Computed values

DFT-HSE06 predicts that Cl substituting for S in AgHS (Ama2) (1 in 8) has a theoretical widest band gap in the vicinity of the Fermi level of 1.542 eV and a theoretical E_LUMO − E_HOMO of 0.000 eV.
DFT-HSE06 predicts that monoclinic AlCu6Ga2Mg3 (No. 12) has a formation energy per atom of -0.14 eV atom⁻¹.
HSE06+SOC gives hole transport in tetragonal GeHfO4 (No. 141) a Seebeck coefficient at 300 K and a carrier concentration of 1e+18 cm⁻³ of 734 μV/K, a Seebeck coefficient at 300 K and a carrier concentration of 1e+19 cm⁻³ of 536 μV/K, a Seebeck coefficient at 300 K and a carrier concentration of 1e+20 cm⁻³ of 341 μV/K and a Seebeck coefficient at 300 K and a carrier concentration of 1e+21 cm⁻³ of 160 μV/K.
r2SCAN+rVV10 shifted to the HSE06 gap predicts that orthorhombic Ba2LaMnSe5 (No. 36) has a long-wavelength refractive index of 3.05, an optical permittivity ε_opt of 9.28, a real refractive index (589 nm) of 2.02, a birefringence Δn at long wavelengths of 0.142, a birefringence (λ = 589 nm) of 0.449 and a direct absorption onset at α = 1 μm⁻¹ of 0.77 eV.
r2SCAN+U gives orthorhombic F3FeTl (No. 65) an effective electron mass in the a direction of 0.40 m₀, an electron mass parallel to the b-axis of 0.42 m₀ and a m_e*[001] of 0.73 m₀.
DFT-r2SCAN gives orthorhombic AuLiMgS2 (No. 49) an energy above hull (E_hull) of 80 meV per atom, a cohesive energy per atom of 3.61 eV atom⁻¹, a density of 4.83 g/cm^3 and a SOC-corrected formation energy of -1.082 eV atom⁻¹.
DFT-PBEsol predicts that monoclinic IrNi2PtSc2 (No. 15) has a longitudinal acoustic velocity (polycrystalline average) of 5.178 km s⁻¹, an isotropic aggregate V_S of 2.681 km s⁻¹ and a Debye characteristic temperature from elastic data of 363.1 K.
r2SCAN+rVV10 predicts that TaV3Te8 (P-6m2) has a formation energy per atom of -0.41 eV atom⁻¹.
DFT-HSE06 predicts that tetragonal AgAs2Ga3Se2 (No. 115) (+1.2% biaxial strain in the (110) plane) has a theoretical band gap of 0.82 eV.
DFT-r2SCAN predicts that orthorhombic Cu4YZr (No. 47) has a volume per atom of 16.5 Å^3/atom.
r2SCAN+rVV10 gives trigonal Ga2NiS4 (No. 164) (at 600 K) a median group velocity of heat-carrying phonons along the direction of highest thermal conductivity of 2.3 km s⁻¹ and a median τ_ph (heat carriers, highest-κ direction) of 11 ps.
DFT-r2SCAN gives rhombohedral Br6KNaPb2 (No. 146) (+1.6% uniaxial strain along [1-100]) (remark: without LO-TO splitting) a highest optical phonon frequency at Γ of 145 1/cm.
DFT-r2SCAN gives Na2Li2Ca4SbAsP2 (Pm) a formation energy per atom of -1.03 eV atom⁻¹.
DFT-r2SCAN gives monoclinic Ga6Hf2Mn (No. 12) a magnitude of m_s(Mn) with SOC of 3.00 μ_B and a total spin moment (SOC included) of 3.00 μB per formula unit.
DFT-r2SCAN predicts that monoclinic Ga3N3Ti2V4 (No. 15) (remark: metallic, and in good metals electrons carry most of the heat) has a bulk/shear modulus ratio of 1.34, a v_l of 6.94 km s⁻¹, a S-wave velocity V_S of 4.25 km s⁻¹, a Debye sound velocity v_D of 4.69 km s⁻¹, a Debye temperature T_D of 608 K and a minimal lattice thermal conductivity (k_min) of 1.6 W/mK.
r2SCANh predicts that skutterudite As3Ir has a lattice parameter a of 8.483 Å. Experiment gives As3Ir (Im-3) a = 8.467 Å (skutterudite, 298 K).